DFT-PBE run on Au3InBi2 (P3m1) finished: crystal density = 11.96 g/cc, ΔE vs. competing phases = 8 meV per atom, cohesive energy per atom = 2.84 eV/atom, electronic DOS g(EF) = 0.45 per eV per atom
rigid-ion Morse (force field) run on ordered Ba0.8Ca0.2O (I4/mmm), under biaxial strain of -0.8% in the (100) plane finished: atomic volume = 19.3 Å³ per atom
r2SCAN+rVV10 run on Cs2TeS2 (Cmc21) finished: hydrostatic charge constant (dh) = 14.9 pC/N, minimum principal strain per unit electric field along the polar axis = -3.9 pC/N, maximum shear piezoelectric coefficient = 22.7 pC/N, k²_max (thickness-shear mode) = 6.2 %
DFT-r2SCAN run on LiUSiO5 (Pnma) finished: magnetic moment per atom = 0.00 Bohr magnetons per atom
r2SCAN+rVV10 run on LuSiH4Cl3 (R-3) finished: atomic volume = 21.0 Å³ per atom
DFT-r2SCAN run on Ca2PF (R-3m) finished: crystal density = 2.59 g/cc, cohesive energy per atom = 4.32 eV/atom
r2SCAN+rVV10 run on CsLuSnS4 (P21/m) finished: crystal density = 4.41 g/cc, ΔE vs. competing phases = 4 meV per atom, cohesive energy per atom = 4.47 eV/atom
DFT-PBEsol run on InBN2 (P-4m2) (remark: doubtful) finished: average ε∞ = 8.664, average lattice thermal conductivity at 300 K = 38.36 W/(m K), lattice contribution to the thermal conductivity normal to the c axis at 300 K = 41.83 W/(m K), κL along the c axis at 300 K = 31.43 W/(m K), κl,avg (300 K, no isotope scattering) = 38.71 W/(m K), polarization-averaged long-wavelength refractive index = 2.943